Simulation summary

1. orthorhombic dinickel silicide(210) surface, NiSi termination above Ni: DFT (r2SCAN) surface energy γ 1.88 J m-2
2. Ca2Pd4Ga3Si (P-4m2): DFT (r2SCAN) V$_{zz}$(Ca) 0.78 ×10²¹ V/m², EFG asymmetry parameter η at the Ca site 0.32, abs(C$_{Q}$) for Ca 0.771 MHz, highest zero-field quadrupole resonance frequency of the Ca nuclei 0.163 MHz, V$_{zz}$(Si) -2.44 ×10²¹ V/m², EFG asymmetry parameter η at the Si site 0.00
3. Sc$_{4}$MgNi (No. 216): DFT (r2SCAN) mean atomic volume 21.6 A^3/atom
4. Sr$_{2}$ZrMoO$_{6}$ (No. 14): r2SCAN+U d ln M/d ln V 0.22, bulk modulus 167 GPa
5. La$_{2}$RhPdGe$_{4}$(110) surface (No. 38), 4.6 Å film: HISS (remark: doubtful: it includes the strain energy of another functional's geometry) surface energy γ 1.24 J m-2
6. CaCu$_{2}$O$_{4}$ (No. 53): r2SCAN + spin-orbit coupling (remark: The undoped crystal's own electrons and holes change the coefficient by 10 μV/K or more up to 10¹⁹ per cm³ at 900 K, and the second set's often at heavier doping and lower temperature too. Those values, of which some even have their sign reversed, hang on the gap, and on giving electrons and holes the same relaxation time. r2SCAN usually makes a gap too narrow) intrinsic carrier concentration at 600 K 1.5e+16 per cm³, intrinsic carrier concentration at 900 K 1.2e+18 per cm³
7. Hf2Pt2GaSb (I-42d): r2SCAN + spin-orbit coupling (remark: The undoped crystal's own electrons and holes change the coefficient by 10 μV/K or more up to 10¹⁸ per cm³ at 900 K, and the second set's often at heavier doping and lower temperature too. Those values hang on the gap, and on giving electrons and holes the same relaxation time. HSE06 gives these bands a gap of 1.20 eV) conductivity-to-relaxation-time ratio (undoped, a direction, 600 K) 0.00050 ×10¹⁸ per Ω m s, conductivity-to-relaxation-time ratio (undoped, a direction, 900 K) 0.024 ×10¹⁸ per Ω m s, ratio of c-axis electrical conductivity to relaxation time at 600 K without doping 0.00045 ×10¹⁸ per Ω m s, ratio of c-axis electrical conductivity to relaxation time at 900 K without doping 0.021 ×10¹⁸ per Ω m s
8. silver orthotellurate (No. 148): DFT (r2SCAN) ΔE(VB1–VB2) 0.18 eV
9. trithorium tetranitride (No. 166): DFT-PBE formation energy -1.58 eV per atom; vs expt.: formation enthalpy -1298 kJ/mol (298 K)
10. Co$_{9}$SnGe$_{8}$ (No. 187), spin-orbit: if heavy: the bands' velocities (r2SCAN, with PBEsol's spin-orbit correction) plasma frequency (r2SCAN, with any SOC correction) 4.87 eV
11. CaScGa (No. 129): DFT (r2SCAN) average Bader volume of Ca 17.6 Å3, average Bader volume of Sc 14.0 Å3, average Bader volume of Ga 47.3 Å3
12. Ag$_{0.083}$Ga$_{1.917}$O$_{3}$ (No. 12), random alloy: hybrid DFT (HSE06) theoretical band gap E$_{g}$ 2.18 eV
13. Pm-3m BaSnO3(100) on P4/nmm SnO(001): r2SCAN+rVV10 with HSE06 band edges VBM of the film relative to the substrate -2.65 eV, CBM of the film relative to the substrate -0.312 eV
14. HgCd$_{3}$S$_{4}$ (No. 215), at 300 K: r2SCAN+rVV10 ω at 50% κ$_{ph}$ accumulation 48 cm-1, ω at 90% κ$_{ph}$ accumulation 115 cm-1
15. Sc$_{2}$Ga$_{2}$Te (No. 166): DFT (r2SCAN) average QTAIM charge of Sc 1.55 e, average QTAIM charge of Ga -0.88 e, average QTAIM charge of Te -1.34 e
16. Ti$_{2}$MoAu$_{2}$ (No. 65): DFT (r2SCAN) V$_{zz}$(Ti) 2.29 ×10²¹ V/m², EFG asymmetry parameter η at the Ti site 0.04, abs(C$_{Q}$) for Ti 13.7 MHz, highest zero-field quadrupole resonance frequency of the Ti nuclei 2.93 MHz, V$_{zz}$(Mo) 8.58 ×10²¹ V/m², EFG asymmetry parameter η at the Mo site 0.32
17. SmSI-type hafnium chloronitride: hybrid DFT (HSE06) theoretical band gap E$_{g}$ 3.20 eV; vs expt.: band gap 3.5 eV (β, indirect, approximate)
18. Ba$_{2}$AuGa$_{3}$Al$_{4}$ (No. 115): DFT (r2SCAN) average QTAIM charge of Ba 1.19 e, average QTAIM charge of Au -1.88 e, average QTAIM charge of Ga -1.32 e, average QTAIM charge of Al 0.87 e
19. YCu$_{2}$ScO$_{2}$Se$_{2}$ (No. 99): DFT (r2SCAN) (remark: without LO-TO splitting) highest Γ-point phonon frequency 543 cm-1
20. K2InSbI6 (R3): DFT-PBEsol hole conductivity effective mass (directional harmonic mean) 0.083 mₑ
21. LaZrPd$_{2}$Sb$_{2}$ (No. 164): DFT (r2SCAN) abs(C$_{Q}$) for Zr 2.08 MHz, highest zero-field quadrupole resonance frequency of the Zr nuclei 0.624 MHz, V$_{zz}$(Pd) 1.57 ×10²¹ V/m², EFG asymmetry parameter η at the Pd site 0.18, abs(C$_{Q}$) for Pd 25.0 MHz, highest zero-field quadrupole resonance frequency of the Pd nuclei 7.45 MHz
22. Ni3Al (Fm-3m): EAM (force field) (remark: without LO-TO splitting) highest Γ-point phonon frequency 308 cm-1
23. Ca$_{5}$Bi$_{3}$O(001) surface (No. 140), 2 Ca termination above BiO: r2SCAN+rVV10 work function Φ 3.14 eV
24. Zr$_{2}$Pd$_{2}$Ga$_{3}$ (No. 12): DFT (r2SCAN) unscreened Drude plasma energy 3.38 eV, lowest bare plasma energy over all polarisations 2.70 eV, lowest plasmon frequency 14.82 eV, −Re(ε)/Im(ε) at a wavelength of 633 nm 0.00, solar absorptance α$_{s}$ (opaque) 43 %, visible transmittance T$_{vis}$ at a film thickness of 10 nm 20 %
25. MnHPO$_{3}$ (No. 14): r2SCAN+U Néel transition temperature 16 K, mean-field ordering temperature 24 K, Weiss temperature θ$_{W}$ -14 K, total magnon bandwidth W$_{mag}$ 3.6 meV, maximum magnon propagation speed 1.0 km s⁻¹, lowest magnon velocity 0.58 km s⁻¹
26. AgCu2SbSe4 (I-42m): DFT (r2SCAN) shear modulus 18.8 GPa, elastic modulus 50.9 GPa, Poisson ratio 0.36, density ρ 5.78 g/cm3, bulk modulus 59.0 GPa, universal elastic anisotropy index 0.91
27. CdZnGe2P4 (I-4), C on P's site: hybrid DFT (HSE06) (0/+) defect level above the top of the valence band 0.00 eV, (0/+) defect level below the bottom of the conduction band 1.84 eV, (−/0) defect level above the top of the valence band 0.03 eV, (−/0) defect level below the bottom of the conduction band 1.82 eV
28. Mg$_{2}$SnSiP$_{4}$ (No. 82): DFT (r2SCAN) dimensionless Fröhlich hole–phonon coupling constant 0.467, h⁺ polaron binding energy 23 meV, mean longitudinal optical phonon energy 48 meV
29. Sr$_{2}$MgGa$_{3}$Al$_{4}$ (No. 115): DFT (r2SCAN) partial DOS of Sr 4d states at E$_{F}$ per eV and Sr atom 0.22, partial DOS of Ga 4s states at E$_{F}$ per eV and Ga atom 0.026, partial DOS of Ga 4p states at E$_{F}$ per eV and Ga atom 0.17, partial DOS of Al 3p states at E$_{F}$ per eV and Al atom 0.19
30. Ag5S2F (Cm): DFT (r2SCAN) reflectivity at 450 nm 27 %, reflectivity at 550 nm 30 %, reflectivity at 633 nm 31 %, reflectivity at 650 nm 31 %
31. CoC$_{2}$N$_{2}$S$_{2}$ (No. 12), at 1.5 GPa: rVV10 (remark: doubtful; without LO-TO splitting) highest Γ-point phonon frequency 2119 cm-1
32. In$_{3}$Ga$_{3}$P$_{4}$As$_{2}$ (No. 25), neutral O$_\text{i}$ defect, 24-atom cell: hybrid DFT (HSE06) theoretical widest band gap in the vicinity of the Fermi level 1.410 eV, theoretical occupied-unoccupied gap 1.410 eV